According to r2SCAN+rVV10, rhombohedral NdCsTe2 (space group #166) (at 300 K) has a κ_lat of 2.0 W/mK, a lattice thermal conductivity κ_l in the absence of isotopic disorder of 2.0 W/mK, a κ_L at 100 nm grain size of 1.6 W/mK, a lattice thermal diffusivity of 2.0 mm²/s, a constant-volume heat capacity of 0.99 MJ/(m³ K) and a heat-capacity-weighted anharmonic phonon linewidth as a percentage of frequency of 1.7. According to DFT-r2SCAN, cubic Cr4GaCuSe8 (space group #216) (at 600 K) has a κ_lat of 4.8 W/mK, a lattice thermal conductivity κ_l in the absence of isotopic disorder of 4.8 W/mK, a κ_L at 100 nm grain size of 3.0 W/mK, a lattice thermal diffusivity of 2.4 mm²/s, a constant-volume heat capacity of 1.97 MJ/(m³ K) and a heat-capacity-weighted anharmonic phonon linewidth as a percentage of frequency of 2.0. According to r2SCAN+U, orthorhombic LiVO5P (space group #62) (at 600 K) has an a-axis lattice thermal conductivity of 1.8 W/mK, a lattice thermal conductivity κ_l in the b direction of 2.9 W/mK and a κ_lat (c axis) of 2.1 W/mK. According to DFT-r2SCAN, trigonal ZnMgSeS (space group #156) (at 300 K) has a κ_lat of 13 W/mK, a lattice thermal conductivity κ_l in the absence of isotopic disorder of 13 W/mK, a κ_L at 100 nm grain size of 6.2 W/mK, a lattice thermal diffusivity of 7.6 mm²/s, a constant-volume heat capacity of 1.66 MJ/(m³ K) and a heat-capacity-weighted anharmonic phonon linewidth as a percentage of frequency of 1.6. According to DFT-r2SCAN, rhombohedral IrMnS3 (space group #148) (at 600 K) (remark: metallic, and in good metals electrons carry most of the heat; the lattice part leaves out scattering by electrons, so may be too high) has an a-axis lattice thermal conductivity of 3.8 W/mK, a lattice thermal conductivity κ_l in the b direction of 3.8 W/mK and a κ_lat (c axis) of 2.3 W/mK. At the DFT-r2SCAN level, monoclinic LaP5 (space group #11) (at 600 K) shows an a-axis lattice thermal conductivity of 1.4 W/mK, a lattice thermal conductivity κ_l in the b direction of 1.8 W/mK and a κ_lat (c axis) of 0.89 W/mK. According to DFT-r2SCAN, rhombohedral Tl6TeO12 (space group #148) (at 300 K) has an a-axis lattice thermal conductivity of 2.9 W/mK, a lattice thermal conductivity κ_l in the b direction of 2.9 W/mK and a κ_lat (c axis) of 2.8 W/mK. At the DFT-r2SCAN level, monoclinic HgCu2GeSeS3 (space group #8) (at 300 K) shows a κ_lat of 1.5 W/mK, a lattice thermal conductivity κ_l in the absence of isotopic disorder of 1.5 W/mK, a κ_L at 100 nm grain size of 0.97 W/mK, a lattice thermal diffusivity of 0.83 mm²/s, a constant-volume heat capacity of 1.85 MJ/(m³ K) and a heat-capacity-weighted anharmonic phonon linewidth as a percentage of frequency of 3.7. At the r2SCAN+rVV10 level, hexagonal ZnKAs (space group #194) (at 300 K) shows an a-axis lattice thermal conductivity of 5.8 W/mK, a lattice thermal conductivity κ_l in the b direction of 5.8 W/mK and a κ_lat (c axis) of 1.6 W/mK. At the r2SCAN+rVV10 level, hexagonal Mo3WTe2Se6 (space group #187) (at 600 K) shows an a-axis lattice thermal conductivity of 20 W/mK, a lattice thermal conductivity κ_l in the b direction of 20 W/mK and a κ_lat (c axis) of 0.49 W/mK. According to r2SCAN+rVV10, orthorhombic Ag2GeTe3 (space group #36) (at 300 K) has a κ_lat of 0.50 W/mK, a lattice thermal conductivity κ_l in the absence of isotopic disorder of 0.51 W/mK, a κ_L at 100 nm grain size of 0.41 W/mK, a lattice thermal diffusivity of 0.38 mm²/s, a constant-volume heat capacity of 1.31 MJ/(m³ K) and a heat-capacity-weighted anharmonic phonon linewidth as a percentage of frequency of 7.2. At the DFT-r2SCAN level, tetragonal Bi2LuO4Br (space group #123) (at 600 K) shows a κ_lat of 2.9 W/mK, a lattice thermal conductivity κ_l in the absence of isotopic disorder of 2.9 W/mK, a κ_L at 100 nm grain size of 2.5 W/mK, a lattice thermal diffusivity of 1.3 mm²/s, a constant-volume heat capacity of 2.32 MJ/(m³ K) and a heat-capacity-weighted anharmonic phonon linewidth as a percentage of frequency of 6.9.